Formula, Case, Functional, Average fractional linewidth Γ/ω at T = 300 K from the phonon BTE with PBEsol force constants [%]
anti-Ruddlesden–Popper Ca4Bi2O, temperature: 300, Boltzmann equation in PBEsol, 52.60